crystal & space group & theory & result \\
\hline
Pt$_5$Au$_4$ & I4/mmm & PBEsol & cell volume V (18 atoms) 285.4 Å³ \\
potassium copper phosphate (KCuPO$_4$) & Pbca & r²SCAN & cell volume V 821.0 Å³; number of formula units Z 8 \\
Zr$_2$AlGe$_2$ & Pmmn & r²SCAN & cell volume V (10 atoms) 184.8 Å³ \\
ZrTaNb$_2$N$_4$ & Pmm2 & PBEsol & cell volume V 85.87 Å³; number of formula units Z 1; volume per atom 10.73 Å³ \\